DFT results

At the r2SCAN+rVV10 with HSE06 band edges level, a LaOCl/MoSTe heterobilayer (remark: this method failed a lab check: barrier for holes) shows a valence-band edge of the bottom layer above that of the top layer of 3.33 eV.